Computed values

Compound, Symmetry, System, Method, Remark, Result, lab value
RbSrCaO6I, R3, -, PBEsol0, -, calculated VBM–CBM gap 5.5 eV, -
Pd5Ag, Cmmm, -, r2SCAN + spin-orbit coupling, -, magnetocrystalline anisotropy coefficient 0.11 MJ/m³; spin magnetization 0.16 T, -
BeAl2SiAs4, I-4, temperature: 300, DFT-r2SCAN, -, "r2SCAN Boltzmann-transport lattice thermal conductivity κ_l along the best-conducting direction at room temperature 89.36 W m⁻¹ K⁻¹; κ_L (avg., isotopically pure, 300 K, r2SCAN-BTE) 85.00 W m⁻¹ K⁻¹; four-phonon scattering fraction for heat-carrying modes at room temperature from the Boltzmann transport equation with r2SCAN 10.8 %; thermal-conductivity-weighted median phonon mean free path at room temperature from r2SCAN BTE calculations 570.7 nm; κ_lat along the a axis at room temperature from the phonon Boltzmann equation in r2SCAN 89.36 W m⁻¹ K⁻¹; κ_L along b at room temperature (r2SCAN, phonon BTE) 89.36 W m⁻¹ K⁻¹", -
YFe4Si2, Pnnm, "neutral Y vacancy (VY), Y-rich", DFT-r2SCAN, -, E_f 4.3 eV, -
chalcopyrite MgGeSb2, -, "(001) slab, terminated by half a plane of Sb over MgGe", r2SCAN+rVV10, -, surface energy per unit area 0.7 J/m2, -
GeSiC2, Ama2, "(100) surface, 10.6 Å film", r2SCAN+SOC, doubtful: it includes the strain energy of another functional's geometry, surface energy per unit area -0.2 J/m2, -
Ta9VO25, I-4, -, DFT-r2SCAN, -, u_rms of Ta along c at 298 K 0.059 angstrom; rms displacement of Ta perpendicular to c at 298 K 0.063 angstrom; u_rms of V along c at 298 K 0.078 angstrom; rms displacement of V perpendicular to c at 298 K 0.061 angstrom; u_rms of O along c at 298 K 0.094 angstrom; rms displacement of O perpendicular to c at 298 K 0.089 angstrom, -
Sr6Bi3Sb, P21/c, -, r2SCAN+rVV10, -, calculated minimum vertical gap between the valence and conduction bands 0.81 eV; calculated fundamental gap including spin–orbit effects 0.53 eV, -
Ba2AgZn4Al3, P-4m2, -, DFT-r2SCAN, -, elastic stiffness constant C11 97.1 GPa; elastic stiffness constant C12 16.8 GPa; elastic stiffness constant C13 41.2 GPa; elastic stiffness constant C33 72.6 GPa; elastic stiffness constant C44 29.1 GPa; elastic stiffness constant C66 17.7 GPa, -
Cu3Sn(100) (Pmmn)/Ra(110) (Im-3m) interface, -, -, r2SCAN+rVV10, -, work of separation W_sep 1.39 J/m2; shortest nearest-neighbour distance across the interface 3.18 angstrom; contact potential difference 2.32 eV, -
Bi2WO6, C2/m, uniaxial strain ∥ [010]: -1.5%, AK13, doubtful, electron band mass 1.22 m_0, -
Y3Ga5O12, Ia-3d, -, DFT-r2SCAN, -, high-frequency dielectric constant 3.84, electronic permittivity = 3.72 (garnet)
SrGeO3, P2_12_12_1, -, DFT-r2SCAN, -, ω_max 854 cm-1; highest LO phonon frequency at Γ 854 cm-1; ⟨ω_ph⟩ 346 cm-1; Debye temperature θ_D from the average phonon frequency 665 K; largest phonon band gap 64 cm-1; zero-point energy (ZPE) 64.4 meV/atom, -
AgSbSeO2F6, P2_1/c, -, DFT-r2SCAN, -, crystallographic density D_x 4.42 g cm⁻³; energy relative to the most stable decomposition products 31 meV/atom; crystal binding energy relative to isolated atoms 3.50 eV/atom, -
amorphous Zn33In29Ga28Si10 oxide, -, -, DFT-r2SCAN, a learned potential made the glass, ε(0) 13.128, -
SrPb2CrCl8, P2/m, -, r2SCAN+U+rVV10, -, Cr-site V_zz -8.24 ×10²¹ V/m²; η_Q(Cr) 0.06; absolute value of the nuclear quadrupole coupling constant of chromium 29.9 MHz; highest nuclear quadrupole resonance frequency of chromium 14.9 MHz, -